tetragonal ScFeRh2 (P4/mmm)
functional: r2SCAN
density: 8.61 g/cm³
energy above competing phases: 35 meV/atom
cohesive energy: 5.51 eV/atom
states at Fermi level: 0.39 per eV per atom

largely disordered LuRh gate electrode on a-HfSiO4
functional: r2SCAN with HSE06 band edges
remark: a learned potential made the glass; doubtful
hole barrier: 4.905 eV